At the r2SCAN+U level, FeO₈PbSe₂ (No. 12) shows a selenium 4p occupation number per atom of 1.4, a VBM-referenced center of mass of the occupied Se 4p partial DOS of -7.31 eV, an oxygen 2p occupation number per atom of 4.9 and a VBM-referenced center of mass of the occupied O 2p partial DOS of -4.25 eV.
At the r2SCAN+rVV10 level, BeHg₃Te₄ (No. 121) shows a ΔEf of -0.22 eV/atom.
At the r2SCAN with HSE06 band edges level, interstitial H in ScAlN2 (Pmc21) (in the growth that favours it most) shows a formation energy (EF = Eg/2) of 1.46 eV.
At the r²SCAN level, the (100) face of antiperovskite Fe₃NPt (FePt termination above Fe₂N and, on the other side, Fe₂N termination above FePt) shows a mean specific surface energy of 1.78 J/m² and a mean direction-averaged surface stress (tensile positive) of 2.5 N/m.
According to r²SCAN, Ag2HgSiS2Se2 (Fmm2) has a calculated widest band gap in the vicinity of the Fermi level of 0.418 eV and a calculated E_LUMO − E_HOMO of 0.418 eV.
According to HSE06 with spin–orbit coupling, electrons in Te4O9 (R-3) has a Seebeck coefficient S at T = 600 K and doping concentration 1e+18 cm⁻³ of -598 uV/K, a Seebeck coefficient S at T = 600 K and doping concentration 1e+19 cm⁻³ of -400 uV/K, a Seebeck coefficient S at T = 600 K and doping concentration 1e+20 cm⁻³ of -210 uV/K and a Seebeck coefficient S at T = 600 K and doping concentration 1e+21 cm⁻³ of -61 uV/K.
According to r²SCAN, MoNb₄S₈ (No. 194) has a bulk modulus B of 94 GPa.
At the r²SCAN level, CaO₅Sr₄ (No. 87) shows an average phonon frequency of the Sr atoms of 149 cm⁻¹, an average phonon frequency of the Ca atoms of 205 cm⁻¹ and an average phonon frequency of the O atoms of 306 cm⁻¹.
According to DFT-LDA, Mo₂S₈TaW (No. 8) (remark: doubtful: it includes the strain energy of another functional's geometry) has a ΔEf of -1.28 eV/atom.
At the r²SCAN level, SrMgP3O2N5 (P21/c) (at 600 K) shows a lattice contribution to the thermal conductivity of 2.5 W/mK, a κL (isotopically pure) of 2.5 W/mK, a κL at 100 nm grain size of 2.1 W/mK, a phonon thermal diffusivity Dph of 0.83 mm²/s, a volumetric heat capacity at constant volume of 2.97 MJ/(m³ K) and an anharmonic phonon linewidth as a percentage of phonon frequency (weighted by heat capacity) of 2.9.
According to r2SCAN+rVV10, CdSnAsP (I212121) has a shear elastic modulus of 28.1 GPa, a Young's modulus (Y) of 73.3 GPa, a Poisson's ratio σ of 0.30, a theoretical density of 5.27 g/cm3, a modulus of hydrostatic compression of 62.3 GPa and a universal anisotropy of 0.77.
According to DSH, RuO4 (C2/c) (at 2 GPa) has a calculated direct band gap of 5.189 eV.
At the r2SCAN+U level, CrIn₂O₆V (No. 146) shows a vanadium 3d occupation number per atom of 3.1, a VBM-referenced center of mass of the occupied V 3d partial DOS of -2.18 eV, an oxygen 2p occupation number per atom of 5.0 and a VBM-referenced center of mass of the occupied O 2p partial DOS of -3.94 eV.
According to r²SCAN, the (100) face of Ni₄ZnZr (No. 216) (a half-occupied layer of Zn termination above 2 Ni) has an outward shift δz of outer Zn atoms with respect to mid-slab of -0.24 angstrom.
According to r²SCAN, Ag₃Mg₂S₆Sn (No. 12) has a mean atomic volume of 19.0 Å³ per atom.
According to r2SCAN+U, La2CrSbO7 (Imma) has a mh* (∥ a) of 1.4 m_0, a mh* (∥ c) of 2.0 m_0 and a b-axis hole mass mh,b of 3.6 m_0.
According to r²SCAN, MgN₆Sc₂Zr₃ (No. 12) has a calculated Eg of 0.00 eV.
According to r²SCAN, BaCaCdGa₂GeO₈ (No. 143) has a ΔEf of -2.27 eV/atom.
At the HSE level, a (100) thin film of Co₄MnNi₄ (≈11-Å-thick layer with the outermost Ni substituted by Fe, indices in the ordered crystal's lattice basis) shows a magnetic moment per atom of 2.01 μB per atom.
According to r²SCAN, Ga₄HgP₄Se (No. 160) has a gravimetric heat capacity at constant volume (298 K) of 0.327 kJ/(kg K).
At the HSE06 with spin–orbit coupling level, electron transport in S₃SeZn₄ (No. 215) shows a Seebeck coefficient S at T = 300 K and doping concentration 1e+18 cm⁻³ of -283 uV/K, a Seebeck coefficient S at T = 300 K and doping concentration 1e+19 cm⁻³ of -113 uV/K and a Seebeck coefficient S at T = 300 K and doping concentration 1e+20 cm⁻³ of -30 uV/K.
According to r2SCAN+U, double perovskite La₂MnO₆Ti has a slope of Eg versus pressure of -36.3 meV/GPa, a calculated band-gap deformation potential dE_g/d ln V of 5.75 eV, a calculated direct band gap deformation potential ∂Eg,dir/∂ln V of 5.87 eV, a d ln M/d ln V of 0.10 and a modulus of hydrostatic compression of 158 GPa.
According to r²SCAN, C₆Cs₂FeN₆Rb (No. 14) has a Curie point Tc of 0.21 K, a mean-field estimate of the ordering temperature of 0.31 K, an asymptotic Curie temperature of 0.31 K and a total magnon bandwidth W_mag of 0.25 meV.
According to r2SCAN+rVV10 with HSE06 band edges, cubic TiW (110) [bcc (110)]/tetragonal CuAlS₂ (110) (remark: this method failed a lab check: a barrier's change between two metals on one substrate) has a Schottky barrier to the conduction band of 1.19 eV and a Schottky barrier to the valence band of 1.94 eV.
At the HSE level, the (100) surface of SrVCoP2 (I-4m2) (3.8 Å film) shows a magnetic moment per atom of 0.80 μB per atom.
According to r²SCAN, InMg₄Ni (No. 15) has a density of electronic states at εF of 0.39 per eV per atom.
According to r²SCAN, N₅Y₆ (No. 12) has an electron count per formula unit in the interstitial region of 0.70.
At the GGA-PBEsol level, Au₆CuSn₁₂ (No. 148) shows a ΔEf of -0.13 eV/atom.
According to r2SCAN+rVV10, C₂₄H₂₀FeN₁₀O₂ (No. 2) has a shear elastic modulus of 6.4 GPa, a Young's modulus (Y) of 17.1 GPa, a Poisson's ratio σ of 0.33, a theoretical density of 1.52 g/cm3, a modulus of hydrostatic compression of 12.3 GPa and a universal anisotropy of 20.
According to HSE, Mg3ZnSeTe3 (Cm) (-0.75% biaxial strain in the (100) plane) has an a-axis lattice constant of 14.77 angstrom, a length of lattice vector b of 4.389 angstrom, a unit cell dimension c of 7.607 angstrom, a theoretical density of 4.100 g/cm3, an average nearest-neighbor distance ⟨dNN⟩ of 2.635 angstrom and a minimum first-shell distance around Se of 2.516 angstrom.
According to PET-OMAD-S (machine-learned potential), CdCu₂S₂Se₂Sn (No. 5) has a mean atomic volume of 22.3 Å³ per atom.
At the r²SCAN level, Ba2Pd4InSn (P-3m1) shows a mean atomic volume of 26.0 Å³ per atom.